At the r²SCAN level, the sodium thallium tungsten oxide NaTl₃W₂O₈ in P-3m1 shows a number of 2p electrons per oxygen atom in filled states of 4.8 and a band center ε_2p − E_VBM of occupied O states of -2.35 eV.
According to r2SCAN+U and HSE06, CoTi₃Sn₂(PO₄)₆ in P1 (remark: signs depend on the cell's orientation) has a d11 of 0.1 pC/N, a d12 of 0.1 pC/N, a d13 of 0.1 pC/N, a d14 of 0.0 pC/N, a d15 of -5.7 pC/N and a d16 of 1.4 pC/N.
At the r²SCAN level, the In-Sn-Pb compound In₂SnPb in I-4m2 (+1% uniaxial strain along [010]) shows a volume per atom of 28.1 Å³/atom.
According to rev-vdW-DF2, 2H-WTe2 in P63/mmc (at 4 GPa) has a computed Eg of 0.61 eV. Experiment gives WTe2 (1T') a band gap of 0.06 eV (monolayer, film, epitaxial, approximate, spin-orbit gap, STS and ARPES).
According to vdW-DF3-opt2, ordered Ba₀.₅Sr₀.₅Ga in P2₁/m has a density of states within about 0.4 eV of the Fermi energy of 0.772 states/eV per atom.
According to r²SCAN, the lanthanum nickel copper silicide La₂Ni₃CuSi₄ in P-4m2 has a computed Eg of 0.00 eV.
According to r2SCAN+rVV10, PtSeS on Mo0.75W0.25Se2 has a binding energy Eb of 16.2 meV Å⁻², a van der Waals gap of 3.40 Å and an interfacial dipole of 0.142 eV.
According to r²SCAN, the Sc-Mg-Rh-Ag compound Sc₅Mg₂Rh₂Ag in P4/mbm has a hyperbolic window width of 0.00 eV and an absorptive part ε2 of the interband dielectric function averaged from 800 to 2500 nm of 38.
According to r2SCAN+U, axinite (Ca₂FeAl₂HSi₄BO₁₆) has a magnetisation μ0M of 0.16 T.
At the HSE06 level, Cu₂SnSe₂S in Cmc2₁ shows a total magnetic moment per atom of 0.00 μB per atom.
According to r²SCAN, MgPt6Ge in P4/mmm (remark: metallic, and in good metals electrons carry most of the heat) has a bulk modulus divided by modulus of rigidity of 2.82, a vl of 4.31 km s⁻¹, a sound velocity vT (shear mode) of 2.12 km s⁻¹, an average speed of sound of 2.38 km s⁻¹, a Debye temperature θD of 286 K and a κ_min of 0.78 W/m-K.
According to r2SCAN+U, RbCrP₂O₇ in P2₁/c has a number of 4p electrons per rubidium atom in filled states of 6.0, a band center ε_4p − E_VBM of occupied Rb states of -8.79 eV, a number of 3d electrons per chromium atom in filled states of 4.0, a band center ε_3d − E_VBM of occupied Cr states of -2.14 eV, a number of 3p electrons per phosphorus atom in filled states of 1.1 and a band center ε_3p − E_VBM of occupied P states of -5.82 eV.
At the r²SCAN level, Ca2C2At in C2/c shows a N_3d(EF) of Ca in states/(eV·Ca atom) of 0.79, a N_2p(EF) of C in states/(eV·C atom) of 0.47 and a N_6p(EF) of At in states/(eV·At atom) of 0.040.
At the r2SCAN and HSE06 level, Cu(HSeO3)2 in P21/c shows a frequency of the strongest IR mode of 3098 cm⁻¹, an integrated intensity of the strongest infrared absorption band of 3221 km/mol, a sum of IR intensities of 9541 km/mol and a frequency of the highest polar LO mode of 3160 cm⁻¹.
At the r2SCAN with HSE06 band edges level, indium-site tin in barium indium gallium fluoride BaInGaF₆ in P3m1 (remark: further charges may be stable) shows a zero-phonon line energy E_ZPL for capture of a hole by the defect with charge -1 of 2.52 eV, a Franck–Condon shift for hole capture at charge -1 of 2.11 eV, a ⟨ħω⟩ (h⁺ capture, initial q = -1) of 27 meV and a classical NMP hole-capture barrier (initial charge state -1) of 0.02 eV.
At the r²SCAN level, ErOs2 in P63/mmc shows an E_form of -0.41 eV per atom.